[r²SCAN] Sc6Mg5Ge [Cmmm]: ΔE_hull = 62 meV per atom, cohesion energy = 3.22 eV per atom, DOS at the Fermi level = 0.79 per eV per atom, bare electronic specific heat coefficient γ = 22.3 mJ/(mol K²), mass per unit volume = 2.90 g/cc
[r²SCAN] Ti₄GaAs [P4/mcc]: ΔE_hull = 100 meV per atom, cohesion energy = 4.68 eV per atom, DOS at the Fermi level = 0.47 per eV per atom, bare electronic specific heat coefficient γ = 6.66 mJ/(mol K²), mass per unit volume = 5.76 g/cc